Simulation summary

r²SCAN+rVV10 gives the GaMgAgTe₃ (100) surface [Cm, No. 8] (remark: may be polar) a surface energy γ of 0.5 J m⁻².
DFT (r2SCAN) gives Al₄Pd₂RuLa [R-3m, No. 166] a small-sphere absorption in water over the 400–700 nm range of 20 μm²/μm³ and a small-sphere absorption in water over the 700–1350 nm range of 6.6 μm²/μm³.
DFT (r2SCAN) predicts that Ru₃PuC [Pm-3m, No. 221] has an average net Bader charge per Pu atom of 1.33 e, an average net Bader charge per Ru atom of -0.09 e and an average net Bader charge per C atom of -1.06 e.
r²SCAN+rVV10 with HSE06 band edges gives GeS/ZrSe₃ bilayer (remark: this method failed a lab check: barrier for holes) a valence band step from GeS to ZrSe₃ of -0.310 eV.
DFT (r2SCAN) predicts that Rh₄SiP [R-3m, No. 166] has a density of electronic states at ε_F of 0.44 per eV per atom.
DFT (r2SCAN) gives MnCuO₂ [C2/m, No. 12] a Λ at κ_cum/κ_L = 0.5 (r2SCAN phonon BTE, 300 K) of 91.7 nm and a Γ_4ph/Γ_total of heat-carrying phonons at 300 K (r2SCAN, BTE) of 13.2 %.
r²SCAN+U+rVV10 predicts that Cs3TlV2Br9 [C2/m] has a convex hull distance ΔE_hull of 67 meV atom⁻¹, a density of 4.69 g cm⁻³ and a ΔE_f with SOC of -1.448 eV atom⁻¹.
r²SCAN+rVV10 predicts that CH₄LaNaO₇P₂ [P2₁/c, No. 14] has an effective mass of electrons at an angle of 5° to the crystallographic a axis of 23 mₑ.
TASK predicts that the IrCr (110) surface [P4/mmm, No. 123] (slab thickness = 13.1 Å) (remark: doubtful: the cells may be in different spin or electronic states, so their differences needn't come from the stated change) has a net magnetic moment μ of 1.5 μ_B/atom.
r²SCAN+U predicts that Mg₃Cr₄P₆O₂₄ [P-1, No. 2] has an energy offset ΔE to the next same-spin valence band of 0.03 eV.
DFT (r2SCAN) gives IrNiCaP₂ [I-4m2, No. 119] a density of electronic states at ε_F of 0.62 per eV per atom.
hybrid DFT (HSE06) predicts that PrNiO3 [Pnma] (remark: 4f levels left out) has a calculated spin-resolved band gap (one channel) of 3.86 eV.
DFT (r2SCAN) predicts that Y₆SeO₁₂ [R-3, No. 148] has an elastic stiffness C15 of 2.6 GPa.
DFT (r2SCAN) gives Fe₄NaSb₁₂ [P2/m, No. 10] a net magnetic moment μ of 0.0 μ_B/atom.
DFT (r2SCAN) predicts that In₂Ni₄LaCa₂ [C2/m, No. 12] has a mean Bader atomic volume of calcium of 14.3 Å^3, a mean Bader atomic volume of lanthanum of 24.2 Å^3, a mean Bader atomic volume of nickel of 20.0 Å^3 and a mean Bader atomic volume of indium of 25.7 Å^3.
r²SCAN+rVV10 gives P2Se [P21/m] (at 600 K) a cubic anharmonic force as a percentage of the harmonic force at classical thermal displacements of 22, a four-phonon scattering as a percentage of all scattering of heat-carrying phonons of 16 and a wave-like tunneling share of κ_L in percent of 3.
DFT (r2SCAN) predicts that a random solid solution of MgSiₓGe₁₋ₓN₂ (x = 0.25) [Pna2₁, No. 33] has a formation energy per atom of -0.9 eV atom⁻¹.
DFT (LDA) predicts that B2 GaCo (uniaxial strain ∥ [001]: -1%) (remark: without LO-TO splitting) has a maximum zone-center phonon frequency (no LO-TO splitting) of 252 cm^-1.
Eliashberg theory (on r²SCAN's linear response, with PBEsol's spin-orbit correction) gives TiHf₃N₄ [Pm-3m, No. 221] (spin-orbit: if heavy) a T_c (iso. Eliashberg, r2SCAN, incl. any SOC correction) of 16.1 K, a r2SCAN superconducting critical temperature from the anisotropic Eliashberg equations with any spin–orbit coupling (SOC) correction applied of 16.5 K, a λ_ep (r2SCAN, with any SOC correction) of 1.07, an ω_log (r2SCAN, with any SOC correction) of 21.6 meV, a Sommerfeld coefficient γ (r2SCAN, SOC-corrected where applicable) of 14.16 mJ/(mol K²) and a defect-free London length λ_L calculated with r2SCAN, including the spin-orbit correction if any of 35 nm.
hybrid DFT (HSE06) predicts that Ti₂Se₃ [R-3m, No. 166] (+2% strain along [11-20], no Poisson relaxation) has a DOS near E_F (about ±0.2 eV) of 0.395 states/eV per atom.
HSE06 with spin–orbit coupling predicts that electron carriers in Ag₂S₂O₇ [P-1, No. 2] has a thermopower at 900 K for a doping level of 1e+18 cm⁻³ of -549 μV/K, a thermopower at 900 K for a doping level of 1e+19 cm⁻³ of -352 μV/K and a thermopower at 900 K for a doping level of 1e+20 cm⁻³ of -168 μV/K.
DFT (r2SCAN) gives Cs2CuF4 [Cmce] a 1D u_rms(Cs) at 298 K of 0.133 Å, a 1D u_rms(Cu) at 298 K of 0.120 Å and a 1D u_rms(F) at 298 K of 0.142 Å.
HSE06 with spin–orbit coupling predicts that electrons in Cs2Hg3Ge2S8 [P-1] has a thermopower at 600 K for a doping level of 1e+18 cm⁻³ of -461 μV/K, a thermopower at 600 K for a doping level of 1e+19 cm⁻³ of -268 μV/K, a thermopower at 600 K for a doping level of 1e+20 cm⁻³ of -114 μV/K and a thermopower at 600 K for a doping level of 1e+21 cm⁻³ of -52 μV/K.
DFT (r2SCAN) gives Cu₂LuGdO₂Te₂ [P4mm, No. 99] a Gd 5d orbital occupancy per atom of 1.4, a mean energy of the filled gadolinium 5d states measured from the valence band edge of -4.79 eV, a Gd 4f orbital occupancy per atom of 7.1, a mean energy of the filled gadolinium 4f states measured from the valence band edge of -5.27 eV, a Lu 5d orbital occupancy per atom of 1.4 and a mean energy of the filled lutetium 5d states measured from the valence band edge of -4.89 eV.
DFT (r2SCAN) predicts that Cu₁₀LaBa [Pmmm, No. 47] has a bare Drude plasma energy of 4.29 eV, a lowest principal unscreened plasma frequency of 3.37 eV, a −Re(ε)/Im(ε) at a wavelength of 633 nm of 0.66, a solar absorptance of an opaque sample of 33 %, a luminous transmittance T_lum for a 10 nm thin film of 40 % and a hyperbolic window width of 0.00 eV.
r²SCAN+rVV10 predicts that La₂GeTe [Pmmn, No. 59] has an optical dielectric constant (real part, 633 nm) of 6.7 and an imaginary permittivity ε″ at 633 nm of 9.3.
hybrid DFT (HSE06) gives TaMo2 [P4/mmm] a calculated energy band gap of 0.0 eV.
hybrid DFT (HSE06) gives Ce₃GeO₈ [I-42m, No. 121] a calculated min. direct gap of 3.41 eV and a bandgap calculated with spin–orbit coupling (SOC) of 3.26 eV.
DFT (r2SCAN) predicts that Ca₄CN₄ [Pnma, No. 62] has a convex hull distance ΔE_hull of 0.0 meV atom⁻¹, an atomization energy per atom of 4.91 eV atom⁻¹ and a density of 2.70 g cm⁻³.
DFT-PBEsol gives CaMnSe2O8 [C2/m] (on the lattice of CaMnS2O8) a wavenumber of the lowest-lying optical phonon at the Brillouin zone centre (negative if imaginary) of -86.11 cm^-1.
r²SCAN+U predicts that Co₃Fe₄P₆O₂₄ [P-1, No. 2] has a bulk modulus divided by modulus of rigidity of 2.08, a longitudinal sound velocity of 7.19 km s⁻¹, a transverse wave speed c_T of 3.89 km s⁻¹, a Debye sound velocity v_D of 4.34 km s⁻¹, a Debye temperature T_D of 580 K and a minimal lattice thermal conductivity (k_min) of 1.7 W/(m K).
DFT (r2SCAN) gives Pt₁₂Ni₃Mo [P4/mmm, No. 123] a cell volume per atom of 15 Å³ per atom.